Simulation summary

Y<sub>4</sub>Zn<sub>2</sub>S (space group C2/m) by r²SCAN → stiffness coefficient c<sub>46</sub> 7.2 GPa
V2B3 (space group Cmcm), at 300 K by r²SCAN → phonon frequency below which 50% of the heat is carried 141 cm-1, phonon frequency below which 90% of the heat is carried 232 cm-1
Mg2Ag3Ga2 (space group Immm) by r²SCAN → avg. Bader charge (Mg) 1.56 e, avg. Bader charge (Ag) -0.69 e, avg. Bader charge (Ga) -0.52 e
Sc<sub>2</sub>CoGe<sub>2</sub> (space group P4/mbm) by r²SCAN → V/N 17.0 A^3/atom
Ca<sub>2</sub>Rh<sub>2</sub>Ga<sub>3</sub>Sn (space group Cm) by r²SCAN → interband part of Im ε(ω) at a photon energy of 0.5 eV 48, interband part of Im ε(ω) at a photon energy of 0.75 eV 33, interband part of Im ε(ω) at a photon energy of 1 eV 27, interband part of Im ε(ω) at a photon energy of 1.25 eV 24, interband part of Im ε(ω) at a photon energy of 1.5 eV 19, interband part of Im ε(ω) at a photon energy of 2 eV 10
MnTi5(PO4)6 (space group P1) by r2SCAN+U shifted to the HSE06 gap → refractive index extrapolated to infinite wavelength 1.96, ion-clamped dielectric constant 3.86, index of refraction at 589 nm 1.75, long-wavelength refractive-index anisotropy 0.362, birefringence at 589 nm 0.410, absorption threshold for vertical transitions at α = 1 μm⁻¹ 1.38 eV
melt-quenched amorphous Nb<sub>28.57</sub>O<sub>71.43</sub> (at.%), Bi<sub>Nb</sub> by HSE06 (remark: this method failed its lab check; a learned potential made the glass; often metastable) → site-to-site standard deviation of the ε(0/-1) transition level relative to the valence band maximum 0.52 eV
La0.5Bi0.5AlO3/K0.5Ag0.5Ta0.25Nb0.75O3 on LaAl0.75Lu0.25O3(001) by a dielectric-dependent hybrid + SOC → ΔE<sub>v</sub> (first layer relative to the second layer) -0.308 eV, computed E<sub>g</sub>(first layer) 4.585 eV, computed E<sub>g</sub>(second layer) 2.659 eV
C<sub>17</sub>H<sub>12</sub>Cl<sub>2</sub>FeO (space group P-1) by r2SCAN+rVV10 → electron band mass 26.00 m_0
Sr2MgSe3 (space group Pnma) by r2SCAN+rVV10 → energy above the ground-state hull 55 meV/atom, E<sub>coh</sub> 4.33 eV atom⁻¹, mass density 4.41 g/cm3
Cd<sub>2</sub>SiF<sub>8</sub> (space group C2/m) by r²SCAN → splitting of the top two valence bands 0.05 eV
HgPb<sub>3</sub>Se<sub>3</sub>Te (space group R3m) by r2SCAN+SOC → V/N 32.4 A^3/atom
fluorite-type NiSi<sub>2</sub>, biaxial ε<sub>∥</sub> = +3.6%, (111) plane by PBEsol → min. optical phonon freq. at Γ (imag. as negative) 260.6 cm-1, basal-plane resistivity due to electron-phonon scattering at 300 K 11.79 μΩ·cm, ρ<sub>c</sub> (phonon-limited, 300 K) 13.64 μΩ·cm, electron-phonon coupling parameter 0.331, electron mean free path (EMFP) at 300 K 10.97 nm [experimental value: unstrained NiSi2 (Fm-3m): resistivity 50 μΩ cm (approximate value, silicide formed at 750 C), resistivity 50 μΩ cm]
NiBeSi (space group P4/nmm) by r²SCAN → V/N 11.0 A^3/atom
CuInGaO<sub>4</sub> (space group R3m) by r²SCAN → V/N 11.5 A^3/atom
Pt<sub>2</sub>Al<sub>3</sub> (space group P-3m1) by r²SCAN → Drude plasma energy 5.5 eV, Fermi velocity v<sub>F</sub> (rms) 1.06 ×10⁶ m/s, logarithmic moment ω<sub>ln</sub> of the Eliashberg function 21 meV, α²F(ω)/ω-weighted RMS phonon energy 28 meV, λ⟨(ħω)²⟩ 130 meV², λ-weighted median phonon energy 20 meV